Compound, Space group, Case, Theory, CBM depth below vacuum [eV]
Cu2ZrTe2Se(20-1) surface, "C2/m, no. 12", "Se-terminated, with Te beneath, from the bulk band edges", DFT (r2SCAN), 4.2